First-principles data

According to DFT-r2SCAN, the Y-Au compound Y3Au (Cmcm, #63) has a N(E_F) including spin-orbit coupling of 0.87 per eV per atom.

At the DFT-PBEsol level, scheelite-type ZrGeO4 (under biaxial strain of +0.75% in the (001) plane) shows a lowest q = 0 optical phonon frequency ν_opt (minus sign if imaginary) of 159.8 cm^-1.

According to r²SCAN with HSE06 band edges, zirconium at the scandium position in rock-salt ScN (under the most favorable growth conditions for the defect) (remark: further charges may be stable; Its formation energy is below zero at every Fermi level, so either the crystal takes up this defect in bulk, or a competing phase that would limit it isn't listed) has an energy of defect formation with the Fermi level at the gap centre of -0.79 eV.

According to DFT-r2SCAN, LaMg3Zn (P21/m) has a mean atomic volume of 24.7 Å³ per atom.

According to r²SCAN+rVV10, cubic MgTe2 (100) with a cubic NaF (100) overlayer has an ideal work of separation (W_sep) of 0.19 J m-2, a shortest nearest-neighbour distance across the interface of 3.16 Å and an interface dipole Δ of -0.34 eV.

According to DFT-r2SCAN, Cu3 P1 S2 Se2 (Pmn2_1, #31) has a magnetic moment per atom of 0.00 μ_B/atom.

According to DFT-r2SCAN, CdSnTe2 (cadmium tin telluride) (R-3m, #166) has an elastic shear modulus of 20 GPa and an elastic modulus (E) of 52 GPa.

At the MACE-MPA-0 (machine-learned potential) level, ordered HgMn3S3.5Se0.5 (P3m1, #156) (remark: not the ground state) shows a G_H of 12.03 GPa, a Young's modulus (Voigt–Reuss–Hill average) of 32.89 GPa, an elastic stiffness coefficient c11 of 56.94 GPa, an elastic stiffness coefficient c12 of 34.91 GPa, an elastic stiffness coefficient c13 of 30.58 GPa and an elastic stiffness coefficient c33 of 65.00 GPa.